Calculated properties

## Mn2OI2 (space group I4/mmm), transition: Néel
r2SCAN+U+rVV10 fit to orders, mean field results
mean-field Néel temperature T_N from energy mapping: 393 K